DFT results

crystal; space group; theory; result
CaPd5Si; P4/mmm, No. 123; DFT-r2SCAN; "ε″ (interband, 0.5 eV) 11; ε″ (interband, 0.75 eV) 25; ε″ (interband, 1 eV) 27; ε″ (interband, 1.25 eV) 25; ε″ (interband, 1.5 eV) 21; ε″ (interband, 2 eV) 21"
BeCdSnSiP4; I-4, No. 82; DFT-r2SCAN; static relative permittivity 12